Computed values

1. copper (Cu): DFT-PBEsol directionally averaged linear coefficient of thermal expansion (CTE) at 300 K 13.95 10⁻⁶/K, mode-averaged Grüneisen parameter at T = 300 K 2.009, constant-pressure heat capacity (Cp) at 300 K 24.22 J/(mol K), entropy at 298.15 K 31.33 J/(mol K) [measured: linear thermal expansion coefficient = 16.8 10⁻⁶/K (OFHC copper), Grüneisen parameter = 1.96 (fcc, 298 K, from expansion, compressibility and heat capacity), heat capacity = 24.5 J/(mol K) (300 K), standard entropy = 33.15 J/(mol K) (298.15 K)]